Computed values

compound & symmetry & functional & remark & result \\
\hline
Cu1 Hf1 Se3 Tl1 & Cmcm, orthorhombic & DFT (PBE) & - & magnetic moment 0.00 μB/formula unit \\
2H-tungsten disulfide & P63/mmc, hexagonal & optB86b-vdW & - & net moment 0.00 μB/formula unit \\
ScO2 (scandium dioxide) & C2/m, monoclinic & HSE06 hybrid DFT & - & magnetic moment per formula unit 0.00 μB \\
Mg7 Ni5 O15 Zn3 & P1, triclinic & r2SCANh & the magnetic order is undecided & net moment 0.00 μB/formula unit \\
K1 Ni2 P2 & C2/m, monoclinic & r2SCAN+rVV10 & - & magnetic moment 0.00 μB per formula unit \\
Li2TiO3 (lithium metatitanate) & C2/c, monoclinic & HSE06 hybrid DFT & - & net magnetic moment 0.00 μB per formula unit \\
LiNiPO4 & Pnma & r2SCAN+U & - & net moment per formula unit 0.00 μB \\
CaIrO3 (calcium iridate) & Cmcm, orthorhombic & HSE06 hybrid DFT & other calculations of this phase find no net moment & magnetic moment per formula unit 1.0 μB \\
As1 Au1 Ca1 & P63/mmc, hexagonal & DFT (PBE) & - & net magnetic moment 0.00 μB per formula unit \\
Cs2Li2PuTe4 & C2/m & r2SCAN+rVV10 & - & net magnetisation 0.00 μB per formula unit \\
Ga1 Ge2 Ni9 & P-3m1, trigonal & PBEsol+SOC & another spin order may be lower & total spin moment 0.61 μB/formula unit \\
Cu1 Mo1 Rh2 & P4/mmm, tetragonal & r2SCAN meta-GGA & - & net moment 0.00 μB/formula unit \\